Calculated properties

With GFN1-xTB (tight binding), we obtain for CuAu-ordered AlGaAs2 [P-4m2] a unit cell volume of 91.20 Å³ and a number of atoms in the cell of 4.